formula  space group  method  result
trigonal BaMnRuO$_6$  P312  r2SCAN+SOC  orbital moment μ$_L$ of Ru with magnetisation parallel to [120] -0.047 μ_B
MnIr2Zn  Fm-3m  r2SCAN+SOC  orbital moment μ$_L$ of Ir with magnetisation parallel to [1 1 $\bar{1}$] -0.035 μ_B; orbital moment μ$_L$ of Mn with magnetisation parallel to [1 $\bar{1}$ 0] 0.084 μ_B
Co2Ni  I41/amd  r2SCAN+SOC  m$_L$(Ni) with spins along the c direction 0.033 μ_B; orbital moment μ$_L$ of Ni for spins parallel to the a axis 0.037 μ_B
hexagonal ScCoSb  P$\bar{6}$2m  r2SCAN+SOC  m$_L$(Co) with spins along the c direction 0.056 μ_B; orbital moment μ$_L$ of Co for spins parallel to the a axis 0.059 μ_B
cubic ScCo$_4$In  F$\bar{4}$3m  r2SCAN+SOC  orbital moment μ$_L$ of Sc for spins parallel to the a axis -0.012 μ_B; orbital moment μ$_L$ of Co for spins parallel to the a axis 0.087 μ_B
tetragonal TiRuGa  I4mm  r2SCAN+SOC  orbital moment μ$_L$ of Ti for spins parallel to the a axis -0.007 μ_B
Nb6VFe  I4/mmm  r2SCAN+SOC  orbital moment μ$_L$ of V with magnetisation parallel to [110] -0.037 μ_B; m$_L$(V) with spins along the c direction -0.028 μ_B
tetragonal NiRhPtAl  I$\bar{4}$m2  r2SCAN+SOC  m$_L$(Ni) with spins along the c direction 0.077 μ_B; m$_L$(Pt) with spins along the c direction 0.052 μ_B; orbital moment μ$_L$ of Pt for spins parallel to the a axis 0.039 μ_B
tetragonal V$_2$CuGa  P4/mmm  r2SCAN+SOC  m$_L$(V) with spins along the c direction -0.017 μ_B; orbital moment μ$_L$ of V for spins parallel to the a axis -0.019 μ_B
cubic La$_{12}$Co$_6$Pd  Im$\bar{3}$  r2SCAN+SOC  m$_L$(Co) with spins along the c direction 0.040 μ_B; orbital moment μ$_L$ of La for spins parallel to the a axis -0.002 μ_B; orbital moment μ$_L$ of Co for spins parallel to the a axis 0.040 μ_B
orthorhombic Fe$_{14}$CoGe  Cmmm  r2SCAN+SOC  m$_L$(Co) with spins along the c direction 0.067 μ_B; orbital moment μ$_L$ of Co for spins parallel to the a axis 0.065 μ_B
CsVI3  P63/mmc  r2SCAN+SOC  m$_L$(V) with spins along the c direction 0.020 μ_B; orbital moment μ$_L$ of V for spins parallel to the a axis 0.022 μ_B
cubic CoNiP  F$\bar{4}$3m  r2SCAN+SOC  m$_L$(Ni) with spins along the c direction 0.005 μ_B; orbital moment μ$_L$ of Ni for spins parallel to the a axis 0.000 μ_B
Fe3Co  Cmmm  r2SCAN+SOC  m$_L$(Co) with spins along the c direction 0.070 μ_B; orbital moment μ$_L$ of Co for spins parallel to the a axis 0.069 μ_B
monoclinic Mn$_2$Pd$_3$Cu$_2$  C2/m  r2SCAN+SOC  Cu orbital magnetic moment (spin quantization axis along b) 0.003 μ_B
cubic Fe$_3$Si (triiron silicide)  Pm$\bar{3}$n  r2SCAN+SOC  orbital moment μ$_L$ of Fe for spins parallel to the a axis 0.047 μ_B; orbital moment μ$_L$ of Si for spins parallel to the a axis 0.003 μ_B